Ca3AlSb3 (space group Pnma); r2SCAN+rVV10, without spin-orbit coupling, over all directions; mean electron effective mass: 0.32 electron masses
Rb3NaCu2P2 (space group Pm); r2SCAN+rVV10; mean electron effective mass: 0.45 electron masses
CsGaCl3 (space group P-1); r2SCAN+rVV10; mean electron effective mass: 1.30 electron masses
Ca2CdAsSb (space group Cmc21); WC; mean electron effective mass: 0.11 electron masses
RaAg2SiSe4 (space group I222); r²SCAN; mean electron effective mass: 0.22 electron masses
CrSnO4 (space group C2/m); r2SCAN+U; mean electron effective mass: 1.50 electron masses
Fr2HgTe2 (space group C2/m); r2SCAN+rVV10; mean electron effective mass: 0.31 electron masses
ZnNi2F6 (space group P42/mnm); r2SCAN+U; mean electron effective mass: 0.53 electron masses
Ce5Y2O13 (space group R3m); r²SCAN; mean electron effective mass: 12.00 electron masses
Cs2Sn2SeS2 (space group C2/m); r2SCAN+rVV10; mean electron effective mass: 1.50 electron masses
In3GaAl2N6 (space group P3m1); r²SCAN; mean electron effective mass: 0.14 electron masses
LaAgTe2 (space group P21/c); r2SCAN+rVV10; mean electron effective mass: 1.20 electron masses